Simulation summary

Calculations on ScMoN2 (R-3m) with PBEsol+DMFT yield an electronic heat capacity coefficient γ of 4.096 mJ/(mol K²). With r²SCAN, we obtain for Al3PAsSb (Cm) a lowest optical phonon at the zone centre (negative if imaginary) of 84.76 cm⁻¹, a mean linear thermal expansion coefficient at 300 K of 3.890 10⁻⁶/K, a mean Grüneisen parameter at 300 K of 0.561, a heat capacity at constant pressure at 300 K of 130.92 J/(mol K) and an entropy at 298.15 K of 159.90 J/(mol K). With PBEsol+DMFT, we obtain for InNiCoHf (F-43m) an electronic heat capacity coefficient γ of 16.392 mJ/(mol K²). With r²SCAN+U, we obtain for SrFePO4F2 (P2_1/c) a vibrational entropy (50 K) of 13.5 J/(mol K), a vibrational entropy (100 K) of 48.6 J/(mol K), a vibrational entropy (200 K) of 120.6 J/(mol K), a vibrational entropy (298 K) of 180.0 J/(mol K), a vibrational entropy (600 K) of 309.6 J/(mol K) and a vibrational entropy (1000 K) of 416.7 J/(mol K). With r²SCAN, we obtain for SnPt2La (P6_3/mmc) an energy above hull of 55 meV/atom, a cohesive energy of 5.65 eV/atom, a states at Fermi level of 0.50 per eV per atom, an unenhanced Sommerfeld coefficient of 4.68 mJ/(mol K²), a density of 12.13 g/cm³ and a formation energy with spin-orbit coupling of -0.973 eV/atom. With r²SCAN, we obtain for Ga2NiCa (Cmcm) an energy above hull of 5 meV/atom, a cohesive energy of 3.63 eV/atom, a states at Fermi level of 0.45 per eV per atom, an unenhanced Sommerfeld coefficient of 4.20 mJ/(mol K²) and a density of 5.51 g/cm³. With r²SCAN, we obtain for InRhSr6Ba2 (Fm-3m) an energy above hull of 87 meV/atom, a cohesive energy of 2.42 eV/atom, a states at Fermi level of 0.76 per eV per atom, an unenhanced Sommerfeld coefficient of 17.8 mJ/(mol K²) and a density of 3.33 g/cm³. With r²SCAN, we obtain for Heusler AlTiPd2 an energy above hull of 0.0 meV/atom, a cohesive energy of 4.89 eV/atom, a states at Fermi level of 0.82 per eV per atom, an unenhanced Sommerfeld coefficient of 7.68 mJ/(mol K²) and a density of 7.98 g/cm³. Calculations on Ni6CrV2 (C2/m) with r²SCAN yield an energy above hull of 94 meV/atom, a cohesive energy of 4.63 eV/atom, a states at Fermi level of 0.84 per eV per atom, an unenhanced Sommerfeld coefficient of 17.91 mJ/(mol K²) and a density of 8.33 g/cm³. With GGA-PBEsol, we obtain for HfCu2P2 (P-3m1) a lowest optical phonon at the zone centre (negative if imaginary) of 112.9 cm⁻¹, a mean linear thermal expansion coefficient at 300 K of 10.94 10⁻⁶/K, a mean Grüneisen parameter at 300 K of 1.929, a heat capacity at constant pressure at 300 K of 115.25 J/(mol K) and an entropy at 298.15 K of 152.90 J/(mol K). Calculations on Y2CuB4O10 (P21/c) with r²SCAN yield an isochoric heat capacity (50 K) of 20 J/(mol K), an isochoric heat capacity (100 K) of 75 J/(mol K), an isochoric heat capacity (200 K) of 175 J/(mol K), an isochoric heat capacity (298 K) of 250 J/(mol K), an isochoric heat capacity (600 K) of 359 J/(mol K) and an isochoric heat capacity (1000 K) of 398 J/(mol K). With r²SCAN, we obtain for WC-type VN a mean linear thermal expansion coefficient at 300 K of 4.557 10⁻⁶/K, a mean Grüneisen parameter at 300 K of 1.512, a heat capacity at constant pressure at 300 K of 33.04 J/(mol K) and an entropy at 298.15 K of 20.74 J/(mol K). In the lab, VN (B1, Fm-3m) shows a linear thermal expansion coefficient of 9.2 10⁻⁶/K. In the lab, VN (Fm-3m) shows a standard entropy of 37.3 J/(mol K) (298 K). In the lab, VN (rock salt, Fm-3m) shows a heat capacity of 38 J/(mol K). With r²SCAN+rVV10, harmonic, at constant volume, we obtain for MgBaTe2 (Pnma) a harmonic heat capacity at 298 K by r2SCAN of 96.8 J/(mol K). With r²SCAN+rVV10, we obtain for InCuBaSe3 (Cmcm) an isochoric heat capacity (50 K) of 71.4 J/(mol K), an isochoric heat capacity (100 K) of 118.8 J/(mol K), an isochoric heat capacity (200 K) of 140.4 J/(mol K), an isochoric heat capacity (298 K) of 145.2 J/(mol K), an isochoric heat capacity (600 K) of 148.8 J/(mol K) and an isochoric heat capacity (1000 K) of 149.4 J/(mol K). With r²SCAN, we obtain for InAu3La2 (Fmmm) an energy above hull of 41 meV/atom, a cohesive energy of 4.26 eV/atom, a states at Fermi level of 0.67 per eV per atom, an unenhanced Sommerfeld coefficient of 9.48 mJ/(mol K²), a density of 10.95 g/cm³ and a formation energy with spin-orbit coupling of -0.853 eV/atom. Calculations on CoTiSi (P-62m) (-1.2% axial strain in the [11-20] direction) with PBEsol+DMFT yield an electronic heat capacity coefficient γ of 7.305 mJ/(mol K²). Calculations on Zr3Ru2Pt (P4/mmm) (+1% biaxial strain in the (001) plane) with PBEsol+DMFT yield an electronic heat capacity coefficient γ of 12.228 mJ/(mol K²). Calculations on BaGeN2 (Cmce) with r²SCAN yield an isochoric heat capacity (50 K) of 20.4 J/(mol K), an isochoric heat capacity (100 K) of 41.2 J/(mol K), an isochoric heat capacity (200 K) of 64.8 J/(mol K), an isochoric heat capacity (298 K) of 78.0 J/(mol K), an isochoric heat capacity (600 K) of 92.8 J/(mol K) and an isochoric heat capacity (1000 K) of 97.2 J/(mol K). With r²SCAN, we obtain for Sc2Pr2BaO7 (P4_2/mnm) an isochoric heat capacity (50 K) of 43 J/(mol K), an isochoric heat capacity (100 K) of 113 J/(mol K), an isochoric heat capacity (200 K) of 204 J/(mol K), an isochoric heat capacity (298 K) of 246 J/(mol K), an isochoric heat capacity (600 K) of 283 J/(mol K) and an isochoric heat capacity (1000 K) of 294 J/(mol K). With r²SCAN+rVV10, we obtain for HgSbAs (P3m1) an energy above hull of 59 meV/atom, a cohesive energy of 2.15 eV/atom, a states at Fermi level of 0.27 per eV per atom, an unenhanced Sommerfeld coefficient of 1.92 mJ/(mol K²), a density of 8.56 g/cm³ and a formation energy with spin-orbit coupling of 0.055 eV/atom. With PBEsol+DMFT, we obtain for V2PdTe6 (C2/m) an electronic heat capacity coefficient γ of 27.513 mJ/(mol K²). Calculations on Ag5IrY6 (Cmmm) with r²SCAN yield an energy above hull of 1 meV/atom, a cohesive energy of 4.28 eV/atom, a states at Fermi level of 0.64 per eV per atom, an unenhanced Sommerfeld coefficient of 18.1 mJ/(mol K²), a density of 7.58 g/cm³ and a formation energy with spin-orbit coupling of -0.434 eV/atom. With PBEsol+DMFT, we obtain for In2Ni (I4/mcm) an electronic heat capacity coefficient γ of 3.195 mJ/(mol K²). Calculations on Ir3Co (Pm-3m) ((001)-plane biaxial strain: -1.2%) with PBEsol+DMFT yield an electronic heat capacity coefficient γ of 16.752 mJ/(mol K²). With r²SCAN+rVV10, we obtain for TcVSe4 (Cm) an energy above hull of 57 meV/atom, a cohesive energy of 4.40 eV/atom, a states at Fermi level of 0.35 per eV per atom, an unenhanced Sommerfeld coefficient of 4.92 mJ/(mol K²) and a density of 6.34 g/cm³. Calculations on AgTi2 (I4/mmm) with PBEsol+DMFT yield an electronic heat capacity coefficient γ of 5.211 mJ/(mol K²). Calculations on TiB3 (C2/m) with PBEsol+DMFT yield an electronic heat capacity coefficient γ of 2.036 mJ/(mol K²). Calculations on TiPb3O5 (P2_1) with r²SCAN yield an isochoric heat capacity (50 K) of 63.9 J/(mol K), an isochoric heat capacity (100 K) of 110.7 J/(mol K), an isochoric heat capacity (200 K) of 162.9 J/(mol K), an isochoric heat capacity (298 K) of 187.2 J/(mol K), an isochoric heat capacity (600 K) of 212.4 J/(mol K) and an isochoric heat capacity (1000 K) of 219.6 J/(mol K). Calculations on Ir5CuS8 (F-43m) with r²SCAN yield an energy above hull of 77 meV/atom, a cohesive energy of 4.92 eV/atom, a states at Fermi level of 0.40 per eV per atom, an unenhanced Sommerfeld coefficient of 13.3 mJ/(mol K²), a density of 8.87 g/cm³ and a formation energy with spin-orbit coupling of -0.412 eV/atom. Calculations on CdRuGa (Cmcm) (on the lattice of MgRuGa) with PBEsol+DMFT yield an electronic heat capacity coefficient γ of 2.988 mJ/(mol K²). With r²SCAN, we obtain for Mg2Y3Ca2 (Cmmm) an energy above hull of 78 meV/atom, a cohesive energy of 2.84 eV/atom, a states at Fermi level of 1.09 per eV per atom, an unenhanced Sommerfeld coefficient of 17.99 mJ/(mol K²) and a density of 2.84 g/cm³. Calculations on Nb2S3O (Pm) with PBEsol+DMFT yield an electronic heat capacity coefficient γ of 8.814 mJ/(mol K²).